Calculated properties

We ran r2SCAN meta-GGA on Al1 S6 Ta3 (P6_3/mcm) and found that its field gradient Vzz (Al) is -0.73 ×10²¹ V/m², its field gradient's asymmetry (Al) is 0.00, its quadrupole coupling size (Al) is 2.58 MHz, its highest NQR line (Al) is 0.774 MHz, its field gradient Vzz (S) is 4.27 ×10²¹ V/m² and its field gradient's asymmetry (S) is 0.25.
We ran r2SCAN meta-GGA on Co4 Ga1 La4 (C2/m) and found that its field gradient Vzz (Ga) is -6.12 ×10²¹ V/m², its field gradient's asymmetry (Ga) is 0.77, its quadrupole coupling size (Ga) is 25.3 MHz and its highest NQR line (Ga) is 13.8 MHz.
We ran r²SCAN+rVV10 on C12H16O3S (P2_1) and found that its field gradient Vzz (S) is -18.7 ×10²¹ V/m², its field gradient's asymmetry (S) is 0.28, its quadrupole coupling size (S) is 31.3 MHz and its highest NQR line (S) is 15.9 MHz.
When Ca3 Mg1 O8 Si2 (P2_1/c) is calculated with r2SCAN meta-GGA, the field gradient Vzz (Mg) is 0.83 ×10²¹ V/m², the field gradient's asymmetry (Mg) is 0.61, the quadrupole coupling size (Mg) is 3.97 MHz and the highest NQR line (Mg) is 1.12 MHz.
When Nb1 Sb1 (P2_13) is calculated with r2SCAN meta-GGA, the field gradient Vzz (Nb) is 1.67 ×10²¹ V/m², the field gradient's asymmetry (Nb) is 0.00, the quadrupole coupling size (Nb) is 12.9 MHz, the highest NQR line (Nb) is 2.15 MHz, the field gradient Vzz (Sb) is -8.71 ×10²¹ V/m² and the field gradient's asymmetry (Sb) is 0.00.
We ran r2SCAN meta-GGA on Ca2Cu7Zn3 (P2/m) and found that its field gradient Vzz (Ca) is 2.67 ×10²¹ V/m², its field gradient's asymmetry (Ca) is 0.18, its quadrupole coupling size (Ca) is 2.64 MHz and its highest NQR line (Ca) is 0.563 MHz.
When Ba3NiO5 (I4/mcm) is calculated with r²SCAN+U, the field gradient Vzz (Ni) is 4.23 ×10²¹ V/m², the field gradient's asymmetry (Ni) is 0.04, the quadrupole coupling size (Ni) is 16.6 MHz and the highest NQR line (Ni) is 8.28 MHz.
We ran r²SCAN+U on MnRhSnO6 (P42nm) and found that its field gradient Vzz (Sn) is 6.04 ×10²¹ V/m² and its field gradient's asymmetry (Sn) is 0.48.
When Ga1 N1 Ti3 (Pm-3m) is calculated with r2SCAN meta-GGA, the field gradient Vzz (Ti) is -9.61 ×10²¹ V/m², the field gradient's asymmetry (Ti) is 0.00, the quadrupole coupling size (Ti) is 57.4 MHz, the highest NQR line (Ti) is 12.3 MHz, the field gradient Vzz (Ga) is 0.00 ×10²¹ V/m² and the field gradient Vzz (N) is 0.00 ×10²¹ V/m².
We ran r2SCAN meta-GGA on Al3 Ga4 La2 Mg1 (P-4m2) and found that its field gradient Vzz (La) is 4.54 ×10²¹ V/m², its field gradient's asymmetry (La) is 0.52, its quadrupole coupling size (La) is 22.6 MHz, its highest NQR line (La) is 4.71 MHz, its field gradient Vzz (Mg) is -0.98 ×10²¹ V/m² and its field gradient's asymmetry (Mg) is 0.00.
When Ag2 Ca3 Pd2 (Cmmm) is calculated with r2SCAN meta-GGA, the field gradient Vzz (Pd) is 9.26 ×10²¹ V/m², the field gradient's asymmetry (Pd) is 0.74, the quadrupole coupling size (Pd) is 148 MHz, the highest NQR line (Pd) is 40.8 MHz, the field gradient Vzz (Ag) is -9.89 ×10²¹ V/m² and the field gradient's asymmetry (Ag) is 0.06.
We ran r2SCAN meta-GGA on Ge3 Sb3 Ti10 (P-62m) and found that its field gradient Vzz (Ge) is 8.63 ×10²¹ V/m², its field gradient's asymmetry (Ge) is 0.73, its quadrupole coupling size (Ge) is 40.9 MHz, its highest NQR line (Ge) is 6.51 MHz, its field gradient Vzz (Sb) is -11.9 ×10²¹ V/m² and its field gradient's asymmetry (Sb) is 0.84.
We ran r2SCAN meta-GGA on As4 Fe1 Ni1 (P2/m) and found that its field gradient Vzz (Fe) is 7.29 ×10²¹ V/m², its field gradient's asymmetry (Fe) is 0.86, its field gradient Vzz (Ni) is -2.32 ×10²¹ V/m², its field gradient's asymmetry (Ni) is 0.72, its quadrupole coupling size (Ni) is 9.09 MHz and its highest NQR line (Ni) is 4.92 MHz.
We ran r2SCAN meta-GGA on Cu1 Ge2 Pt1 Y1 (I-4m2) and found that its field gradient Vzz (Ge) is 4.09 ×10²¹ V/m², its quadrupole coupling size (Ge) is 19.4 MHz and its highest NQR line (Ge) is 3.21 MHz.
When Ba2PdSi3 (Fmmm) is calculated with r2SCAN meta-GGA, the field gradient Vzz (Pd) is 16.3 ×10²¹ V/m², the field gradient's asymmetry (Pd) is 0.02, the quadrupole coupling size (Pd) is 260 MHz and the highest NQR line (Pd) is 78.0 MHz.
When Ac2VN3 (C2/c) is calculated with r2SCAN meta-GGA, the field gradient Vzz (V) is -3.38 ×10²¹ V/m², the field gradient's asymmetry (V) is 0.58, the quadrupole coupling size (V) is 4.25 MHz and the highest NQR line (V) is 0.878 MHz.
When Al3 Ga1 N4 (Pmn2_1) is calculated with r2SCAN meta-GGA, the field gradient Vzz (Ga) is 1.07 ×10²¹ V/m², the field gradient's asymmetry (Ga) is 0.06, the quadrupole coupling size (Ga) is 4.43 MHz and the highest NQR line (Ga) is 2.22 MHz.
We ran r²SCAN+rVV10 on F5 Ga1 In2 (C2/c) and found that its field gradient Vzz (In) is -8.99 ×10²¹ V/m², its field gradient's asymmetry (In) is 0.56, its quadrupole coupling size (In) is 168 MHz, its highest NQR line (In) is 27.2 MHz, its field gradient Vzz (Ga) is 6.83 ×10²¹ V/m² and its field gradient's asymmetry (Ga) is 0.43.
When Ga3 Ti12 Zn1 (P4/mmm) is calculated with r2SCAN meta-GGA, the field gradient Vzz (Zn) is -0.16 ×10²¹ V/m², the field gradient's asymmetry (Zn) is 0.00, the quadrupole coupling size (Zn) is 0.476 MHz and the highest NQR line (Zn) is 0.143 MHz.
We ran r²SCAN+rVV10 on Br5 Cl1 Ge1 Rb2 (I4mm) and found that its field gradient Vzz (Rb) is 0.51 ×10²¹ V/m², its field gradient's asymmetry (Rb) is 0.00, its quadrupole coupling size (Rb) is 1.64 MHz, its highest NQR line (Rb) is 0.821 MHz, its field gradient Vzz (Ge) is -0.144 ×10²¹ V/m² and its field gradient's asymmetry (Ge) is 0.00.
We ran r2SCAN meta-GGA on In2 Rh2 Zn1 (Immm) and found that its field gradient Vzz (Rh) is -9.11 ×10²¹ V/m², its field gradient's asymmetry (Rh) is 0.08, its field gradient Vzz (Zn) is 10.5 ×10²¹ V/m², its field gradient's asymmetry (Zn) is 0.76, its quadrupole coupling size (Zn) is 30.8 MHz and its highest NQR line (Zn) is 8.48 MHz.
We ran r²SCAN+rVV10 on C6H16F4N2Si (P21) and found that its field gradient Vzz (Si) is -1.61 ×10²¹ V/m² and its field gradient's asymmetry (Si) is 0.25.
We ran r2SCAN meta-GGA on Mn1 S4 Sn2 (Cmmm) and found that its field gradient Vzz (Mn) is 0.61 ×10²¹ V/m², its field gradient's asymmetry (Mn) is 0.92, its quadrupole coupling size (Mn) is 4.87 MHz, its highest NQR line (Mn) is 1.30 MHz, its field gradient Vzz (Sn) is -7.57 ×10²¹ V/m² and its field gradient's asymmetry (Sn) is 0.08.
When Ag4SF2 (P2/m) is calculated with r2SCAN meta-GGA, the field gradient Vzz (S) is -12.4 ×10²¹ V/m², the field gradient's asymmetry (S) is 0.59, the quadrupole coupling size (S) is 20.8 MHz, the highest NQR line (S) is 11.0 MHz, the field gradient Vzz (F) is 3.29 ×10²¹ V/m² and the field gradient's asymmetry (F) is 0.38.
When C11H15CuN3O5 (P-1) is calculated with r²SCAN+rVV10, the field gradient Vzz (Cu) is -5.73 ×10²¹ V/m², the field gradient's asymmetry (Cu) is 0.66, the quadrupole coupling size (Cu) is 30.5 MHz and the highest NQR line (Cu) is 16.3 MHz.
We ran r²SCAN+rVV10 on Hf1 Sb5 U3 (P6_3/mcm) and found that its field gradient Vzz (Hf) is -18.7 ×10²¹ V/m², its field gradient's asymmetry (Hf) is 0.01, its quadrupole coupling size (Hf) is 1520 MHz and its highest NQR line (Hf) is 326 MHz.
We ran r2SCAN meta-GGA on Dy3 Ga2 Mn3 Si1 (P-62m) and found that its field gradient Vzz (Mn) is 3.18 ×10²¹ V/m², its field gradient's asymmetry (Mn) is 0.89, its quadrupole coupling size (Mn) is 25.4 MHz, its highest NQR line (Mn) is 6.82 MHz, its field gradient Vzz (Ga) is 2.98 ×10²¹ V/m² and its field gradient's asymmetry (Ga) is 0.86.
When LiInSi2O6 clinopyroxene is calculated with r2SCAN meta-GGA, the field gradient Vzz (Li) is -0.24 ×10²¹ V/m², the field gradient's asymmetry (Li) is 0.16, the quadrupole coupling size (Li) is 0.231 MHz, the highest NQR line (Li) is 0.116 MHz, the field gradient Vzz (In) is -3.04 ×10²¹ V/m² and the field gradient's asymmetry (In) is 0.67.
When Ni5 Ta1 Zn4 (P4/mmm) is calculated with r2SCAN meta-GGA, the field gradient Vzz (Ta) is -5.96 ×10²¹ V/m², the field gradient's asymmetry (Ta) is 0.00, the quadrupole coupling size (Ta) is 457 MHz and the highest NQR line (Ta) is 97.9 MHz.
We ran r2SCAN meta-GGA on alpha-Zr2N2S and found that its field gradient Vzz (Zr) is 4.44 ×10²¹ V/m², its field gradient's asymmetry (Zr) is 0.00, its quadrupole coupling size (Zr) is 18.9 MHz, its highest NQR line (Zr) is 5.67 MHz, its field gradient Vzz (N) is -0.63 ×10²¹ V/m² and its field gradient's asymmetry (N) is 0.00.
We ran r2SCAN meta-GGA on F1 Gd1 O3 Se1 (P-1) and found that its field gradient Vzz (F) is 3.35 ×10²¹ V/m² and its field gradient's asymmetry (F) is 0.15.
When LiSr2CuAs2 (P-6m2) is calculated with r2SCAN meta-GGA, the field gradient Vzz (Li) is 0.37 ×10²¹ V/m², the field gradient's asymmetry (Li) is 0.00, the quadrupole coupling size (Li) is 0.357 MHz, the highest NQR line (Li) is 0.179 MHz, the field gradient Vzz (Sr) is -1.78 ×10²¹ V/m² and the field gradient's asymmetry (Sr) is 0.00.